Simulation summary

| Formula | Space group | Case | Theory | Remark | Result |
|---|---|---|---|---|---|
| interface between a-Al$_{0.7}$Ti$_{0.3}$O$_{1.41}$N$_{0.16}$ and GaN | - | - | DFT-r2SCAN | a learned potential made the glass | insulator density 3.079 g/cm³; insulator's optical permittivity 3.427 |
| Ca$_3$(BO$_3$)$_2$ | Pnnm | - | DFT-r2SCAN | - | gap slope with pressure 48.8 meV/GPa; computed gap slope with log volume -4.95 eV; computed least direct gap slope with log volume -4.95 eV; hydrostatic bulk modulus 101 GPa |
| La$_2$Ni$_2$O$_5$ | C2/c | at 300 K | r2SCAN+U | - | median free path (heat carriers) 20 nm; median speed (heat carriers) 2.7 km/s; median lifetime (heat carriers) 6.4 ps |
| Li10B14O25Cl2 | F23 | - | DFT-r2SCAN | - | mean on site force constant (Li) 54 N/m; mean on site force constant (B) 573 N/m; mean on site force constant (O) 428 N/m; mean on site force constant (Cl) 58 N/m |
| NbPd4 | I4/m | -1.5% biaxial strain in the (001) plane | r2SCAN-L | - | volume 15.4 Å³/atom |
| Mn$_3$Al$_4$Si$_2$ | C2 | - | DFT-r2SCAN | - | largest atomic moment 2.67 μB; magnetisation 0.07 T; size of the spin polarisation at Fermi level 32 % |
| CaPd$_2$Ag | P4/mmm | - | DFT-r2SCAN | - | permittivity at 633 nm (ε1) -2.1; permittivity at 633 nm (ε2) 15 |
| LaFeNiP$_2$ | I$\bar{4}$m2 | - | DFT-r2SCAN | - | nearest neighbours (Fe–P) 2.25 Å; nearest neighbours (Ni–P) 2.25 Å; nearest neighbours (La–P) 3.17 Å |
| TiCoIrAl | Pmmm | - | PBEsol+SOC | - | density of states within about 0.2 eV of the Fermi level 0.575 states/eV per atom; largest spin moment on one atom 0.806 μB; largest orbital moment on one atom, in size 0.012 μB |
| chalcopyrite LiAlTe$_2$ | - | - | r2SCAN+rVV10 and r2SCAN | signs depend on the cell's orientation | piezoelectric strain coefficient (d14) 2.4 pC/N; piezoelectric strain coefficient (d36) 5.8 pC/N |
| Mg$_2$AgAu$_4$Zn | P4/mmm | - | DFT-r2SCAN | - | interband ε2 (3 eV) 3.5; interband ε2 (5 eV) 3.8 |
| MnCoF$_6$ | R$\bar{3}$ | - | DFT-PBEsol | not the ground state | lowest optical phonon at the zone centre (negative if imaginary) 103.9 cm⁻¹ |